First-principles data

Formula & Symmetry & Theory & Distance from molybdenum to the closest atom in its first coordination shell [angstrom] & Maximum distance from Mo to its first-shell neighbors [angstrom] \\
\hline
beta′-MoO3 & P21/c & GGA-PBEsol & 1.730 & 2.236 \\